Task: estimate the r2SCAN meta-GGA result for Y2FeC2 [C2/m].
Answer: elastic constant (C44) 33.1 GPa, elastic constant (C55) 51.0 GPa, elastic constant (C66) 51.4 GPa, elastic constant (C15) 5.9 GPa, elastic constant (C25) -19.0 GPa and elastic constant (C35) 25.5 GPa

Task: estimate the r2SCAN meta-GGA result for TaV4W5 [P4/mmm].
Answer: elastic constant (C11) 376 GPa, elastic constant (C12) 194 GPa, elastic constant (C13) 199 GPa, elastic constant (C33) 382 GPa, elastic constant (C44) 45.2 GPa and elastic constant (C66) 47.6 GPa

Q: What does r2SCAN meta-GGA give for ordered PdSn0.25Si0.75 [Pm]?
A: The elastic constant (C44) is 66.0 GPa, the elastic constant (C55) is 87.4 GPa, the elastic constant (C66) is 77.3 GPa, the elastic constant (C15) is 11.2 GPa, the elastic constant (C25) is -0.9 GPa and the elastic constant (C35) is -16.1 GPa.

Task: estimate the r2SCAN meta-GGA result for SrFeGe2 [P21/m].
Answer: elastic constant (C11) 104 GPa, elastic constant (C12) 41.6 GPa, elastic constant (C13) 38.8 GPa, elastic constant (C22) 102 GPa, elastic constant (C23) 53.4 GPa and elastic constant (C33) 90.5 GPa

Q: What does r2SCAN meta-GGA give for NiCu2P [R3m]?
A: The elastic constant (C11) is 239 GPa, the elastic constant (C12) is 180 GPa, the elastic constant (C13) is 91.8 GPa, the elastic constant (C33) is 195 GPa, the elastic constant (C44) is 45.2 GPa and the elastic constant (C14) is -6.1 GPa.

Task: estimate the r2SCAN meta-GGA result for ZrRu6P4 [P-6m2].
Answer: elastic constant (C11) 439 GPa, elastic constant (C12) 178 GPa, elastic constant (C13) 185 GPa, elastic constant (C33) 397 GPa and elastic constant (C44) 85.0 GPa

Task: estimate the r2SCAN meta-GGA result for Sc2PtCuGa4 [Amm2].
Answer: elastic constant (C11) 172 GPa, elastic constant (C12) 105 GPa, elastic constant (C13) 69.9 GPa, elastic constant (C22) 215 GPa, elastic constant (C23) 62.9 GPa and elastic constant (C33) 223 GPa

Q: What does r2SCAN meta-GGA give for ZrNbMo [Imma]?
A: The elastic constant (C44) is 61.2 GPa, the elastic constant (C55) is 49.8 GPa and the elastic constant (C66) is 48.8 GPa.

Task: estimate the r2SCAN+rVV10 result for Na2YbCdSb2 [Pmc21].
Answer: elastic constant (C44) 19.7 GPa, elastic constant (C55) 24.4 GPa and elastic constant (C66) 11.3 GPa

Task: estimate the r2SCAN meta-GGA result for Mg4Pt2Ag3 [C2/m].
Answer: elastic constant (C44) 26.4 GPa, elastic constant (C55) 24.6 GPa, elastic constant (C66) 46.2 GPa, elastic constant (C15) 31.6 GPa, elastic constant (C25) -28.6 GPa and elastic constant (C35) -2.3 GPa

Task: estimate the r2SCAN meta-GGA result for ν-DyBO3 [P-1].
Answer: elastic constant (C24) -3.6 GPa, elastic constant (C25) -16.5 GPa, elastic constant (C26) -59.6 GPa, elastic constant (C34) -34.4 GPa, elastic constant (C35) -54.0 GPa and elastic constant (C36) 6.5 GPa

Task: estimate the r2SCAN+rVV10 result for InSb3S6 [P21/m].
Answer: elastic constant (C46) 0.6 GPa